Calculated properties

At the r²SCAN level, BaK12S25SbY13 (R3) shows a conventional cell volume (hexagonal axes) of 4101 Å³, a number of formula units Z of 3 and a volume per atom of 26.29 Å³. According to r²SCAN, MoPt4V (Pmmm) has a conventional cell volume (Z = 1) of 88.60 Å³. At the CHGNet 0.3.0+D3(BJ) (machine-learned potential) level, AlGaSb2 (R3m) shows a conventional cell volume (hexagonal axes) of 342.0 Å³, a number of formula units Z of 3 and a volume per atom of 28.50 Å³. At the PET-OMat-S (machine-learned potential) level, FeLaNaO6Ta (F-43m) shows a conventional cell volume (Z = 4) of 481.9 Å³.